We ran r2SCAN + spin-orbit coupling on sodium barium bismuth arsenide (Na3Ba3Bi2As) [P-62m] and found that its r2SCAN gap with the coupling is 0.60 eV.
When C9H12BNO4 [P21] is calculated with r2SCAN + spin-orbit coupling, the r2SCAN gap with the coupling is 4.03 eV.
We ran r2SCAN + spin-orbit coupling on RhSe6Cl3 [R-3c] and found that its r2SCAN gap with the coupling is 1.94 eV.
When La4TiO4Se4 [C2/m] is calculated with r2SCAN + spin-orbit coupling, the r2SCAN gap with the coupling is 0.78 eV.
When cesium rubidium potassium bromide (CsRb3K4Br8) [R-3m] is calculated with r2SCAN + spin-orbit coupling, the r2SCAN gap with the coupling is 4.85 eV.
When rubidium cerium vanadium oxide (RbCeVO5) [C2/c] is calculated with r2SCAN + spin-orbit coupling, the r2SCAN gap with the coupling is 2.14 eV.
We ran r2SCAN + spin-orbit coupling on CsWSbO6 [Ima2] and found that its r2SCAN gap with the coupling is 3.34 eV.
We ran r2SCAN + spin-orbit coupling on Tl2LaP2S7 [C2/m] and found that its r2SCAN gap with the coupling is 2.36 eV.